DFT results

[r2SCAN] AlRu2Sn in Fm-3m, (1 1 1) face, Sn termination above Ru: E_vac − E_F = 4.8 eV
[r2SCAN] Fe2La2O7 in Fd-3m, (3 3 1) face, 2 O termination above O, LaFe3, O, 2 O, 2 O and La3FeO2: E_vac − E_F = 4.6 eV
[HSE06+D3(BJ)] PSe2Ti2, 2D sheet, bilayer, parallel stacking, Se over Ti: E_vac − E_F = 5.4 eV
[r2SCAN] GePt3 in I4/mcm, (0 0 1) face, a half-occupied layer of Pt termination above PtGe: E_vac − E_F = 5.2 eV